Calculated properties

At the r2SCAN+D3(BJ) level, LiSbS2 (Pnma) (remark: doubtful: two programs disagree under rev-vdW-DF2) shows a volume of the unit cell (Z = 4) of 345.6 Å³.
At the r2SCAN+U level, the lanthanum nickel oxide La16Ni8O33 (I-4) shows a conventional cell volume of 1529 Å³ and a number of formula units Z of 2.
At the MACE-MPA-0+D3(BJ) (machine-learned potential) level, Lu4S5O (C2) shows a unit cell volume (20 atoms) of 420.8 Å³.
At the GGA-PBEsol level, the hafnium zirconium carbide HfZrC2 (Pmmn) shows a unit cell volume of 99.77 Å³ and a number of atoms in the cell of 8.
According to r²SCAN, BaThAt6 (P21) has a cell volume V (Z = 2) of 829.3 Å³ and a volume per atom of 51.83 Å³.
At the SevenNet-0 (machine-learned potential) level, HfSiC2 (Cm) shows a unit cell volume (Z = 10) of 496.5 Å³.
According to LDA, MnFe3 intermetallic (C2/m) has a unit cell volume of 77.90 Å³ and a number of atoms in the cell of 8.
According to r2SCAN+rVV10, the bismuth tin niobium sulfide BiSnNb2S4 (P21/c) has a cell volume (32 atoms) of 686.7 Å³.